{"compound": "melt-quenched amorphous La0.1818Si0.1818O0.6364", "system": "Si-on-O antisite defect (Si_O), site average", "method": "HSE06 hybrid DFT", "remark": "this method missed its lab check; a learned potential made the glass", "vertical level above valence band (charge +1 to +2) [eV]": 1.79, "vertical level below conduction band (charge +1 to +2) [eV]": 4.04, "vertical level above valence band (charge +1 to 0) [eV]": 4.73, "vertical level below conduction band (charge +1 to 0) [eV]": 1.11, "vertical level above valence band (charge 0 to +1) [eV]": 2.31, "vertical level below conduction band (charge 0 to +1) [eV]": 3.53}
{"compound": "amorphous Si3N4", "system": "S on N's site, mean over sites", "method": "HSE06 hybrid DFT", "remark": "this method missed its lab check in oxides; a learned potential made the glass; only 3 of 6 sites gave a value", "vertical level above valence band (charge +1 to 0) [eV]": 3.85, "vertical level below conduction band (charge +1 to 0) [eV]": 0.42, "vertical level above valence band (charge 0 to +1) [eV]": 1.39, "vertical level below conduction band (charge 0 to +1) [eV]": 2.89, "vertical level above valence band (charge 0 to -1) [eV]": 3.94, "vertical level below conduction band (charge 0 to -1) [eV]": 0.34}